HSE06 run on orthorhombic cobalt phosphide CoP (space group Cmc21, #36) finished: calculated band gap = 0.5 eV
r2SCAN run on monoclinic Ti3ZrS3Se5 (space group Cm, #8) (remark: doubtful: the average over energy may be far from the value at the Fermi level itself, and can even change the other way) finished: density of states within about 0.4 eV of the Fermi energy = 0.234 states/eV per atom